Simulation summary

## amorphous Hf0.7Si0.3O2 on InGaSb2
r²SCAN results
remark: a learned potential made the glass; this method failed its lab check
insulator mass density ρ: 6.655 g/cm^3
insulator's high-frequency relative permittivity ε_∞: 3.374

## ordered Mg0.5Cd0.5O in R-3m
r²SCAN results
square root of the per-axis mean-square displacement (MSD) of Mg at 298 K: 0.073 angstrom
square root of the per-axis mean-square displacement (MSD) of Cd at 298 K: 0.070 angstrom
square root of the per-axis mean-square displacement (MSD) of O at 298 K: 0.075 angstrom

## Au2SnS2Se in Cmc21
r²SCAN results
arithmetic mean of the Voigt and Reuss shear moduli: 7.73 GPa
VRH-averaged elastic modulus E: 20.02 GPa
Poisson's ratio ν_H in the Hill approximation: 0.294
polycrystalline longitudinal sound velocity: 1.997 km s⁻¹
aggregate shear-wave velocity V_S: 1.078 km s⁻¹

## Hf4C3N in Pm-3m
r²SCAN results
electron-phonon coupling strength: 0.34
relative contribution of the three lowest phonon branches to λ: 17 %
SC transition temperature (Tc): 0.14 K
superconducting Tc from anisotropic theory: 0.14 K
superconducting transition temperature from the McMillan formula: 0.18 K
superconducting transition temperature from the Allen–Dynes formula: 0.18 K

## SrCeI4 in C2/c
r²SCAN+U results
stiffness coefficient c44: 10.6 GPa
stiffness coefficient c55: 13.3 GPa
stiffness coefficient c66: 6.6 GPa
stiffness coefficient c15: 1.6 GPa
stiffness coefficient c25: 2.0 GPa
stiffness coefficient c35: 0.0 GPa

## Sc6FeCu5 in Immm
r²SCAN results
density: 5.31 g/cm^3
formation energy ΔE_cp relative to the most competing phases: 46 meV per atom
cohesive energy of the solid: 4.23 eV atom⁻¹
density of states at the Fermi energy: 0.77 per eV per atom

## ordered GaTe0.25Se0.25S0.5 in P3m1, superlattice with 1/1 periodicity
r²SCAN+D3(BJ) results
density: 4.684 g/cm^3
mean nearest-neighbour (NN) spacing: 2.428 angstrom
a-axis lattice constant: 3.753 angstrom
length of lattice vector c: 15.97 angstrom
average bond length from Te to its 3 closest atoms: 2.578 angstrom
average bond length from Se to its 3 closest atoms: 2.453 angstrom

## Zr10In3Sb3 in P-62m
r²SCAN results
R at λ = 450 nm: 43 %
R at λ = 550 nm: 55 %
R at λ = 633 nm: 54 %
R at λ = 650 nm: 54 %

## Ga3Sn5 in Cmmm
r²SCAN results
ε″ (interband, 3 eV): 7.9
ε″ (interband, 5 eV): 1.5

## Ca3LaBi3 in P213
r²SCAN+rVV10 results
magnitude of the Bi quadrupole coupling constant: 167 MHz
maximum bismuth nuclear quadrupole resonance (NQR) frequency: 26.1 MHz

## Hf2NiRhCu2Al2 in P-4m2
r²SCAN results
volume-specific absorption cross-section σ_abs/V of a small sphere in H₂O (400–700 nm): 15 μm²/μm³
volume-specific absorption cross-section σ_abs/V of a small sphere in H₂O (700–1350 nm): 6.0 μm²/μm³

## Ti8Co3Al4 in P-4m2
r²SCAN results
average net Bader charge per Ti atom: 0.73 e
average net Bader charge per Co atom: -2.10 e
average net Bader charge per Al atom: 0.11 e

## Ga12PoS11 in P1
HSE06+D3 results
volume: 21.8 Å³/atom

## Li3NbO4 in I4/mmm, at 6 GPa
PBEsol results
remark: without LO-TO splitting
ω_max(Γ): 699 1/cm

## Mg2PtO4 in Cmmm
PBEsol results
direction-averaged hole mass m_h (harmonic mean): 1.602 m0
arithmetic mean of the Voigt and Reuss shear moduli: 68.10 GPa
VRH-averaged elastic modulus E: 171.0 GPa
Poisson's ratio ν_H in the Hill approximation: 0.255
polycrystalline longitudinal sound velocity: 5.604 km s⁻¹

## Na3SbO3 in I-43m
r²SCAN results
Bader volume averaged over Na sites: 8.6 Å3
Bader volume averaged over Sb sites: 25.0 Å3
Bader volume averaged over O sites: 18.3 Å3

## SrPb2O2Cl2 in C2/m
HSE06 results
computed band gap E_g: 3.38 eV

## ordered La3PTe1.5S0.5(001) slab in C2/m, La termination above Te, La, P, La, Te, La and P and, on the other side, S termination above La
r²SCAN+rVV10 results
γ_avg: 1.10 J/m2
mean tensile surface stress τ (in-plane average): 0.4 N/m

## wolframite-type GaTaO4 in P2/c
r²SCAN results
bulk modulus B_0: 224 GPa

## K2TlCeBr6 in P21/c
r²SCAN+U results
formation energy relative to the convex hull: 26 meV per atom
density: 3.97 g/cm^3

## SmFeGe2O7 in P21/c
r²SCAN+U results
K/μ: 2.43
speed of sound (longitudinal): 6.23 km s⁻¹
v_t: 3.21 km s⁻¹
v_m: 3.60 km s⁻¹
Θ_D: 463 K
minimum lattice thermal conductivity: 1.3 W/m·K

## Li3DySb2 in P-3m1, Sb(i), at the chemical potential limit most favorable to the defect
r²SCAN with HSE06 band edges results
remark: further charges may be stable
defect formation energy E^f for a mid-gap Fermi level: 3.41 eV

## Y2NiRu in P4/mmm
r²SCAN results
magnetic moment: 0.00 μB per atom

## La3HfBi5 in P63/mcm, (0001) surface, ending in half a plane of HfBi2 over La3Bi3
r²SCAN+rVV10 results
outward shift δz of outer Hf atoms with respect to mid-slab: -0.40 angstrom
outward shift δz of outer Bi atoms with respect to mid-slab: -0.17 angstrom